Computed values

Crystal & Space group & Theory & Remark & Result \\
\hline
Al1 C3 Lu3 & No. 62 & r2SCANh & - & volume of the conventional unit cell (Z = 4) 403.8 Å³; volume per atom 14.42 Å³ \\
Rh2O3(II)-type Fe$_2$O$_3$ & - & DFT-r2SCAN & - & unit-cell volume 200.0 Å³; number of formula units Z 4; volume per atom 9.999 Å³ \\
Fe6 Ga6 Mn1 & No. 71 & DFT-PBEsol & - & unit cell volume (26 atoms) 345.7 Å³ \\
Cu1 Pd3 S1 & No. 9 & DFT-r2SCAN & - & volume of the conventional unit cell (20 atoms) 287.4 Å³ \\
Sc6O & R-3 & r2SCAN+rVV10 & - & unit-cell volume (hexagonal axes) 435.3 Å³; number of formula units Z 3 \\
rock-salt NbC & Fm-3m & SevenNet-0 (machine-learned potential) & - & conventional cell volume 91.40 Å³; number of formula units Z 4 \\
Hf2 S2 Se2 Te2 Zr1 & No. 12 & r2SCAN+D3(BJ)-ATM & - & unit-cell volume 488.3 Å³; number of atoms in the cell 18; volume per atom 27.13 Å³ \\
GaAl3Sb4 & Pmm2 & MACE-MPA-0 (machine-learned potential) & doubtful: it relaxed to a cell whose proportions differ from the given one's by over 8% & unit-cell volume 230.3 Å³; number of formula units Z 1; volume per atom 28.79 Å³ \\
C40 VSi2 & P6422 & DFT-HSE06 & - & unit cell volume 111.3 Å³; number of formula units Z 3 \\
Cd1 In1 O4 Sc1 & No. 160 & DFT-r2SCAN & - & conventional cell volume (hexagonal axes, Z = 3) 288.2 Å³ \\
Ba1 Mg1 Sr1 Te3 & No. 62 & r2SCAN+rVV10 & - & cell volume 848.2 Å³; number of formula units Z 4; volume per atom 35.34 Å³ \\
Li1 Na1 O8 Ti4 & No. 216 & DFT-PBEsol & - & cell volume 613.6 Å³; number of atoms in the cell 56 \\
Co2 Cr1 Ga1 & No. 225 & DFT-r2SCAN & - & cell volume (Z = 4) 182.6 Å³ \\
alpha-NaMnO2 & C2/m & DFT-r2SCAN & - & unit cell volume (8 atoms) 85.68 Å³ \\
Cd3 Mg1 O6 Sn2 & No. 156 & DFT-PBEsol & - & unit cell volume (12 atoms) 196.5 Å³; volume per atom 16.37 Å³ \\
MgLaZn2In & I-4m2 & DFT-PBEsol & - & unit-cell volume (10 atoms) 218.4 Å³ \\
Sr5Bi2Te2 & Cmce & r2SCAN+rVV10 & - & unit cell volume 1318 Å³; number of formula units Z 4 \\
As1 S1 Sm1 & No. 62 & r2SCAN+rVV10 & - & volume of the conventional unit cell (12 atoms) 259.4 Å³; volume per atom 21.62 Å³ \\
Mo1 S1 Se1 & No. 51 & HSE06+D3 & - & cell volume V 227.3 Å³; number of formula units Z 4; volume per atom 18.95 Å³ \\
CoNi4Cu & P4/mmm & DFT-PBEsol & - & unit cell volume (Z = 1) 63.06 Å³ \\
Cr1 F3 & No. 167 & MS2 & - & volume of the unit cell (hexagonal axes) 286.3 Å³; number of atoms in the cell 24 \\
Re1 S1 Te1 & No. 160 & r2SCAN+rVV10+SOC & - & unit-cell volume (hexagonal axes, Z = 3) 189.8 Å³ \\
Ni1 Si2 V1 & No. 62 & DFT-r2SCAN & - & unit cell volume 578.4 Å³; number of formula units Z 12; volume per atom 12.05 Å³ \\
Ge1 O4 Si1 & No. 20 & DFT-PBEsol & - & unit-cell volume 350.8 Å³; number of formula units Z 4; volume per atom 14.62 Å³ \\